rhombohedral Co3 Ni2 Si10 (R-3m) by PBE → formation energy from the elements -0.4 eV/atom